Simulation summary

Compound; Symmetry; System; Method; Remark; Result
MgBeO2; Pna21; at 300 K; r²SCAN; -; "median free path (heat carriers) 68 nm; median speed (heat carriers) 4.8 km/s; median lifetime (heat carriers) 12 ps"
Li6V2OF11; P1; -; r2SCAN+U; -; "other spins edge below the valence band top 2.53 eV; other spins edge above the conduction band bottom 0.97 eV"
Ba3Ga4O9; P-1; -; derived from HSE06 and from an estimate of the branch point (r2SCAN); -; shifted height of the branch point above the conduction-band bottom -1.435 eV
I4/mcm RbN3(101) on I41/amd YPO4(110); -; -; r2SCAN+rVV10 with HSE06 band edges; -; "valence offset (film less substrate) 2.04 eV; conduction offset (film less substrate) -0.270 eV"
La3PdGa5O14; P321; -; r²SCAN; -; bulk modulus 142 GPa
BaInO3; Pm-3m; -; r²SCAN; -; calculated band gap 0.00 eV
Ge2Sb2Se5; P-3m1; electrons in the conduction band; HSE06 + spin-orbit coupling; -; highest power factor over relaxation time (300 K) 15 ×10¹⁰ W/(m K² s)
LaCeVN4; Cmcm; -; r²SCAN; -; "nearest neighbours (V–N) 1.78 Å; nearest neighbours (Ce–N) 2.12 Å; nearest neighbours (La–N) 2.56 Å"
BaLa3As3S; P2/m; -; r²SCAN; -; calculated band gap 0.16 eV
Cr2GeC MAX phase; P63/mmc; -; revPBE; -; spin moment of Cr 0.89 μB
Ga4AsSb3; P-4m2; point defect Sb(As)⁰, 32-atom cell; N12; -; calculated gap between filled and empty levels 0.000 eV
Gd2Pd6Si; R-3m; -; r²SCAN; -; net moment 1.59 μB per atom
beta-Sr2SiO4; P21/c; Fe on Sr's site, site 4e at 0.31 0.16 0.08, in the growth that favours it most; r2SCAN with HSE06 band edges; -; formation energy with Fermi level at valence band top (charge -4) 25.10 eV
Bi6TeO12; R-3; interstitial O; r2SCAN+rVV10 with HSE06 band edges; further charges may be stable; "zero phonon line (electron capture at charge +2) 2.87 eV; relaxation energy (electron capture at charge +2) 0.77 eV; mean phonon energy (electron capture at charge +2) 55 meV; lower bound on the Huang Rhys factor (electron capture at charge +2) 13.9; classical barrier to nonradiative capture (electron capture at charge +2) 1.43 eV; emission peak if radiative (electron capture at charge +2) 2.10 eV"
Ba4SiSeI2; P2/m; -; HSE06; -; calculated band gap 0.33 eV
C14H16O2Pd; C2221; -; r2SCAN+rVV10; -; "electron density of states mass 7.9 m_e; effective density of conduction states at 300 K 5.5e+20 per cm³; distance to the next conduction band 0.00 eV; hole mass 7.4 m_e; hole density of states mass 11 m_e; effective density of valence states at 300 K 8.9e+20 per cm³"
BaCoAtO6; P312; -; r2SCAN+U; -; "electrons per atom (filled shells, O 2p) 4.9; band centre from the valence band top (filled shells, O 2p) -2.47 eV"
B6PN3Sb2; P3m1; -; r²SCAN; -; energy of formation 0.27 eV per atom
tetradymite (Bi14Te13S8); -; -; r2SCAN+rVV10; -; "bulk over shear modulus 1.67; longitudinal sound speed 2.71 km/s; transverse sound speed 1.56 km/s; mean sound speed 1.74 km/s; Debye temperature 163 K; minimum lattice thermal conductivity 0.32 W/(m K)"
CaIrZn3 (110); P4/nmm; terminated by a half-occupied layer of CaZn over IrZn2; r²SCAN; -; tensile surface stress averaged over directions 1.1 N/m
C8H24As6BiN2RbS12; R-3; -; r2SCAN+rVV10; -; "nearest neighbours (C–H) 1.09 Å; nearest neighbours (C–N) 1.49 Å; nearest neighbours (As–S) 2.20 Å; nearest neighbours (Bi–S) 2.83 Å; nearest neighbours (Rb–S) 3.40 Å"
Ca2RhO3; Immm; -; HSE06; -; "sizes of the largest moments within atomic spheres (Rh) 0.65 μB; sizes of the largest moments within atomic spheres (O) 0.23 μB"
VNi6Zn5; Cmmm; -; r²SCAN; -; "states at the Fermi level per eV per atom of its element (V 3d) 1.50; states at the Fermi level per eV per atom of its element (Ni 3d) 0.61; states at the Fermi level per eV per atom of its element (Zn 3d) 0.009"
RhPd4Pt15; P4/mmm; -; r²SCAN; -; "sizes of spin moments (with spin-orbit coupling, Rh) 0.75 μB; sizes of spin moments (with spin-orbit coupling, Pd) 0.10 μB; net spin moment (with spin-orbit coupling) 3.09 μB per formula unit"